| compound | symmetry | theory | Im(ñ) of the film at 193 nm | film RI at 193 nm |
|---|---|---|---|---|
| Ba3CaIr2O9 | No. 164 | r2SCAN, with independent particles | 0.95 | 2.86 |